formula & space group & functional & result \\
\hline
Mg16TeS15 & I-43m & r²SCANh & volume of the conventional unit cell 1484 Å³; number of atoms in the cell 64 \\
Co2Al2Si & P-4c2 & r2SCAN & conventional cell volume (20 atoms) 247.0 Å³ \\
Pt2Pd2Hg & Immm & r²SCAN+D3(BJ) & unit cell volume (10 atoms) 157.6 Å³ \\
WTiC2 & R-3m & LDA & volume of the conventional unit cell (hexagonal axes) 118.6 Å³; number of formula units Z 3; volume per atom 9.886 Å³ \\
Tl2GaGe2Si2BO12 & I4_1 & r2SCAN & unit-cell volume 2310 Å³; number of formula units Z 8 \\
ScGa2Al2N5 & R3m & MS2 & volume of the conventional unit cell (hexagonal axes) 345.2 Å³; number of atoms in the cell 30 \\
HfZrSi2S2 & Imma & PET-MAD-S 1.6+D3(BJ) (machine-learned potential) & volume of the unit cell 397.3 Å³; number of formula units Z 4; volume per atom 16.56 Å³ \\
AgCuHfSe3 & Cmcm & r2SCAN & volume of the conventional unit cell 496.8 Å³; number of atoms in the cell 24; volume per atom 20.70 Å³ \\
Ti3Mo3Al4 & Amm2 & PBE & unit cell volume (Z = 2) 320.4 Å³; volume per atom 16.02 Å³ \\
antiperovskite Ti3InN & - & PET-OMAD-S (machine-learned potential) & cell volume 71.43 Å³; number of atoms in the cell 5 \\
Pb2MoO4 & P2_1/c & r²SCAN+U & conventional cell volume 219.4 Å³; number of atoms in the cell 14; volume per atom 15.67 Å³ \\
CuLa2N2 & I4/mmm & r2SCAN & volume of the unit cell (10 atoms) 173.9 Å³; volume per atom 17.39 Å³ \\
In2AlP3 & I-4m2 & PBE+D3(BJ) & cell volume (12 atoms) 287.2 Å³ \\
AuSBr & P-1 & PET-MAD-S 1.6+D3(BJ) (machine-learned potential) & volume of the conventional unit cell (6 atoms) 154.5 Å³ \\
Zn2VSe4 & I-4 & MACE-MPA-0 (machine-learned potential) & unit cell volume 354.8 Å³; number of atoms in the cell 14 \\
infinite-layer CaCuO2 & - & PBE & unit cell volume 48.51 Å³; number of formula units Z 1 \\
In2SbTe2 & I4/mmm & r2SCAN & volume of the conventional unit cell 601.0 Å³; number of formula units Z 4 \\
(C2H3NCl2)(C3N3Cl3)(Cl2) & P1 & r²SCAN+D4 & volume of the conventional unit cell 344.7 Å³; number of atoms in the cell 19 \\
Y5ScP2As3Sb & Cm & r2SCAN & conventional cell volume (24 atoms) 583.6 Å³; volume per atom 24.32 Å³ \\
SnSi3Te6 & R-3m & PBE & volume of the unit cell (hexagonal axes) 3547 Å³; number of formula units Z 6; volume per atom 59.12 Å³ \\
K2Li2TiTe4 & C222 & SCAN+rVV10 & volume of the conventional unit cell 583.5 Å³; number of atoms in the cell 18 \\
Ni(ClO3)2 & P2_1/c & r²SCAN+U & unit-cell volume (Z = 2) 235.6 Å³ \\
PtAl3 & P6_3/mmc & PBEsol & unit cell volume (Z = 2) 126.4 Å³ \\
orthorhombic WP2 & - & r2SCAN & unit-cell volume (12 atoms) 177.4 Å³ \\